Computed values

Compound & Symmetry & Method & Absorption of a small sphere in water (400 to 700 nm) [μm²/μm³] & Absorption of a small sphere in water (700 to 1350 nm) [μm²/μm³] \\
\hline
Zn$_2$Ni$_5$B$_2$ & Cmce & r2SCAN & 17 & 5.0 \\
Al$_8$Pd$_2$Sr & C2/m & r2SCAN & 12 & 4.8 \\
Cu$_2$Y$_2$Sb & P4/mbm & r2SCAN & 16 & 5.2 \\
AgRh$_5$Sc$_6$ & Immm & r2SCAN & 23 & 6.6 \\
Zr10Si7 & P-31m & r2SCAN & 14 & 5.8 \\
Gd3In & Pm-3m & r2SCAN & 22 & 4.9 \\
PdSb$_4$ & P2$_1$/c & r2SCAN+rVV10 & 12 & 4.6 \\
Y2Ni4GeAs3 & P-4m2 & r2SCAN & 17 & 7.6 \\
Mn2Rh2O7 & Fd-3m & r2SCAN+U & 19 & 15 \\
NiSc & Pnma & r2SCAN & 17 & 5.4 \\
Sc6P2Te3S & C2/m & r2SCAN & 15 & 11 \\
Nb$_3$HfSc$_2$N$_6$ & C2/m & r2SCAN & 34 & 3.3 \\